DFT results

* YCu2Zn in Pnma: DFT-r2SCAN conventional cell volume 265.2 Å³, number of formula units Z 4
* Cu2ZnO3 in Pmmn: MACE-MPA-0 (machine-learned potential) unit cell volume (Z = 2) 129.7 Å³
* MoMn2Ga in Fm-3m: DFT-r2SCAN (remark: doubtful) unit-cell volume 230.0 Å³, number of formula units Z 4
* PdPtGe2 in Pmc21: DFT (LDA) volume of the unit cell (Z = 2) 126.9 Å³
* rutile hafnium(IV) oxide: DFT-PBEsol cell volume V (Z = 2) 73.45 Å³
* AuAlSe2 in R3m: DFT-r2SCAN conventional cell volume (hexagonal axes) 309.8 Å³, number of formula units Z 3
* Sr2AuAs in Fm-3m: vdW-DF cell volume (Z = 4) 471.3 Å³
* Li2BiNbO6 in Amm2: DFT-PBEsol unit cell volume (20 atoms) 297.3 Å³, volume per atom 14.87 Å³